{"compound": "CoGe", "space_group": "P63/mmc", "method": "DFT-r2SCAN", "reflectance trough wavelength [nm]": 440, "reflectivity at the bottom of the spectral dip [%]": 36}
{"compound": "Co2MnAl", "space_group": "Fm-3m", "method": "DFT-r2SCAN", "reflectance trough wavelength [nm]": 700, "reflectivity at the bottom of the spectral dip [%]": 42}
{"compound": "BaPtAgSn2", "space_group": "P4/nmm", "method": "DFT-r2SCAN", "reflectance trough wavelength [nm]": 400, "reflectivity at the bottom of the spectral dip [%]": 31}
{"compound": "MgZr4C3", "space_group": "R-3m", "method": "DFT-r2SCAN", "reflectance trough wavelength [nm]": 660, "reflectivity at the bottom of the spectral dip [%]": 45}
{"compound": "Sc2Ni3CuSi4", "space_group": "P-4m2", "method": "DFT-r2SCAN", "reflectance trough wavelength [nm]": 650, "reflectivity at the bottom of the spectral dip [%]": 42}
{"compound": "La2RhN3", "space_group": "Immm", "method": "DFT-r2SCAN", "reflectance trough wavelength [nm]": 640, "reflectivity at the bottom of the spectral dip [%]": 30}
{"compound": "SrPdAgAs2", "space_group": "P4/nmm", "method": "DFT-r2SCAN", "reflectance trough wavelength [nm]": 500, "reflectivity at the bottom of the spectral dip [%]": 25}
{"compound": "Pd3Au2In2", "space_group": "R-3m", "method": "DFT-r2SCAN", "reflectance trough wavelength [nm]": 460, "reflectivity at the bottom of the spectral dip [%]": 42}
{"compound": "YRuBN", "space_group": "P4/nmm", "method": "DFT-r2SCAN", "reflectance trough wavelength [nm]": 480, "reflectivity at the bottom of the spectral dip [%]": 38}
{"compound": "SrPtSb", "space_group": "P-6m2", "method": "r2SCAN+rVV10", "reflectance trough wavelength [nm]": 500, "reflectivity at the bottom of the spectral dip [%]": 35}
{"compound": "LaNi2Au3", "space_group": "P6/mmm", "method": "DFT-r2SCAN", "reflectance trough wavelength [nm]": 390, "reflectivity at the bottom of the spectral dip [%]": 53}
{"compound": "Rh4AlSi3", "space_group": "R3", "method": "DFT-r2SCAN", "reflectance trough wavelength [nm]": 610, "reflectivity at the bottom of the spectral dip [%]": 39}
{"compound": "LiSi", "space_group": "I41/a", "method": "DFT-r2SCAN", "reflectance trough wavelength [nm]": 410, "reflectivity at the bottom of the spectral dip [%]": 47}
{"compound": "BaAu2Al", "space_group": "P63/mmc", "method": "DFT-r2SCAN", "reflectance trough wavelength [nm]": 400, "reflectivity at the bottom of the spectral dip [%]": 24}
{"compound": "Pd6Ag2S", "space_group": "Fm-3m", "method": "DFT-r2SCAN", "reflectance trough wavelength [nm]": 530, "reflectivity at the bottom of the spectral dip [%]": 41}
{"compound": "MnRuRhAl", "space_group": "F-43m", "method": "DFT-r2SCAN", "reflectance trough wavelength [nm]": 440, "reflectivity at the bottom of the spectral dip [%]": 48}
{"compound": "Ca2Mg3Rh", "space_group": "R-3m", "method": "DFT-r2SCAN", "reflectance trough wavelength [nm]": 620, "reflectivity at the bottom of the spectral dip [%]": 57}
{"compound": "LaCr2Al20", "space_group": "Fd-3m", "method": "DFT-r2SCAN", "reflectance trough wavelength [nm]": 440, "reflectivity at the bottom of the spectral dip [%]": 63}
{"compound": "Sc4NiPd", "space_group": "F-43m", "method": "DFT-r2SCAN", "reflectance trough wavelength [nm]": 630, "reflectivity at the bottom of the spectral dip [%]": 53}
{"compound": "MgNiCuIn", "space_group": "F-43m", "method": "DFT-r2SCAN", "reflectance trough wavelength [nm]": 630, "reflectivity at the bottom of the spectral dip [%]": 35}
{"compound": "CaScAuSn", "space_group": "F-43m", "method": "DFT-r2SCAN", "reflectance trough wavelength [nm]": 630, "reflectivity at the bottom of the spectral dip [%]": 44}
{"compound": "Zr4Pt2N", "space_group": "Fd-3m", "method": "DFT-r2SCAN", "reflectance trough wavelength [nm]": 420, "reflectivity at the bottom of the spectral dip [%]": 41}
{"compound": "YPt4Au", "space_group": "F-43m", "method": "DFT-r2SCAN", "reflectance trough wavelength [nm]": 640, "reflectivity at the bottom of the spectral dip [%]": 49}
{"compound": "ErCd2", "space_group": "P6/mmm", "method": "DFT-r2SCAN", "reflectance trough wavelength [nm]": 490, "reflectivity at the bottom of the spectral dip [%]": 41}